Computed values

Ag2 Ga2 Mg4 Zn1 in P$\bar{1}$ | DFT-r2SCAN | mean Mg Bader volume 6.9 Å^3 | mean Ag Bader volume 27.2 Å^3 | mean Zn Bader volume 22.7 Å^3 | mean Ga Bader volume 30.8 Å^3